La2MgGe3Si3 (Amm2); SevenNet-0 (machine-learned potential) (remark: doubtful: it relaxed to a cell whose proportions differ from the given one's by over 8%); conventional cell volume (Z = 2) 407.2 Å³
CuGeAsTe (No. 24); r2SCAN+rVV10; unit cell volume 383.4 Å³; number of atoms in the cell 16; volume per atom 23.96 Å³
Li6Er(BO3)3 (No. 14); r2SCAN meta-GGA; volume of the unit cell 738.0 Å³; number of formula units Z 4; volume per atom 9.710 Å³
CdMnSSe (No. 160); DFT (PBEsol) (remark: not the ground state); unit-cell volume (hexagonal axes, 12 atoms) 232.9 Å³
GaSi2Ge (No. 160); r2SCAN+SOC; conventional cell volume (hexagonal axes, Z = 3) 217.0 Å³
L21 Rh2MnGe; PBE+D3; conventional cell volume (Z = 4) 216.2 Å³
lithium copper phosphide LiCu2P2 (No. 139); SevenNet-l3i5 (machine-learned potential); unit cell volume (Z = 2) 143.5 Å³
Ir-Ni-Cu compound IrNiCu2 (No. 25); r2SCAN+rVV10; volume of the conventional unit cell (4 atoms) 47.99 Å³
titanium chromium boride Ti2CrB2 (No. 127); r2SCAN meta-GGA; cell volume (Z = 2) 107.6 Å³
PbZrO2Se (No. 123); r2SCAN meta-GGA; unit cell volume 94.83 Å³; number of atoms in the cell 5; volume per atom 18.97 Å³
scandium(III) selenide (Sc2Se3) (No. 15); r2SCAN meta-GGA; unit-cell volume 485.4 Å³; number of formula units Z 4
lithium cadmium gallium sulfide LiCd2GaS4 (No. 121); MACE-MPA-0 (machine-learned potential); unit-cell volume (Z = 2) 374.6 Å³